First-principles data

SiAs (silicon monoarsenide) (R-3m) by r²SCAN+rVV10 => layer thickness between outermost nuclei 4.46 Å, layer strain when freed 0.0 %, layer spacing in the crystal 7.79 Å, shortest contact between layers 3.94 Å
AgC3N2H6S (P-1) by r²SCAN+rVV10 => layer thickness between outermost nuclei 6.15 Å, layer spacing in the crystal 6.70 Å, shortest contact between layers 2.30 Å
PtAsSe4 (C2/m) by r²SCAN+rVV10 => layer thickness between outermost nuclei 2.98 Å, layer spacing in the crystal 5.77 Å, shortest contact between layers 3.47 Å
LiI·H2O (Pmma) by r²SCAN+rVV10 => layer thickness between outermost nuclei 3.84 Å, layer spacing in the crystal 5.59 Å, shortest contact between layers 2.64 Å
C12H6F2N2O4Zn (Fdd2) by r²SCAN+rVV10 => layer thickness between outermost nuclei 8.75 Å, layer spacing in the crystal 4.97 Å, shortest contact between layers 2.28 Å
Ba3Ta2O7 (Cmmm) by r²SCAN+rVV10 => layer thickness between outermost nuclei 8.30 Å, layer spacing in the crystal 13.56 Å, shortest contact between layers 5.38 Å
AuAsSe (Cm) by r²SCAN+rVV10 => layer thickness between outermost nuclei 1.89 Å, layer spacing in the crystal 3.90 Å, shortest contact between layers 3.22 Å
NiCo3Te8 (R-3m) by r²SCAN+rVV10 => layer thickness between outermost nuclei 2.93 Å, layer strain when freed -2.5 %, layer spacing in the crystal 5.94 Å, shortest contact between layers 3.86 Å